- cubic In3OTe in #221: r2SCAN+rVV10 total magnetic moment per atom 0.00 μ_B/atom
- Ba10Sb4O3 in I4/mmm: r²SCAN total magnetic moment per atom 0.00 μ_B/atom
- orthorhombic Dy3Ni3Cu in #63: r²SCAN (remark: 4f moments left out) total magnetic moment per atom 0.00 μ_B/atom
- cubic MnPd in #221: revTPSS (remark: in its own antiferromagnetic order) total magnetic moment per atom 0.00 μ_B/atom
- cubic Zr3Os4Zn in #229: r²SCAN total magnetic moment per atom 0.00 μ_B/atom
- rhombohedral Cu4TiS4 in #160: HSE total magnetic moment per atom 0.00 μ_B/atom
- tetragonal Ti5RuZn4 in #123: r²SCAN total magnetic moment per atom 0.00 μ_B/atom
- orthorhombic Cs2CoRhS4 in #70: r2SCAN+rVV10 total magnetic moment per atom 0.00 μ_B/atom
- orthorhombic MgAlCrS4 in #62: r²SCAN (remark: the magnetic order is undecided) total magnetic moment per atom 0.43 μ_B/atom
- monoclinic V2RuPd6 in #12: r²SCAN total magnetic moment per atom 0.22 μ_B/atom
- monoclinic NbCr2S6 in #12: HSE total magnetic moment per atom 0.57 μ_B/atom
- orthorhombic TaFe2Ni2Zn in #44, superlattice period 1 + 1: LDA total magnetic moment per atom 0.00 μ_B/atom
- Ba6Sr2Pt in Fm-3m: r²SCAN total magnetic moment per atom 0.09 μ_B/atom
- Sc2Cu5Ga3 in R-3m: r²SCAN total magnetic moment per atom 0.00 μ_B/atom
- trigonal Cs3Cd2MnBr9 in #164: r2SCAN+U+rVV10 total magnetic moment per atom 0.00 μ_B/atom
- tetragonal EuAgMo2O8 in #82: r²SCAN total magnetic moment per atom 0.50 μ_B/atom